First-principles data

Ba4RuH10 in Cmmm / Meep, on r2SCAN with the gap of HSE06 / 193 nm extinction ratio as a wire-grid polarizer: 28.8 dB / transmission of the wire grid at 193 nm: 31 %
CaAl2C2 in P-3m1, gap: HSE06, wavelength: 193, period: 100, width: 30, height: 150 / an index that was given by hand (remark: with an index that was given by hand) / 193 nm extinction ratio as a wire-grid polarizer: 41.8 dB / transmission of the wire grid at 193 nm: 27 % / film refractive index at 193 nm: 2.28 / extinction coefficient κ of the film at a wavelength of 193 nm: 1.10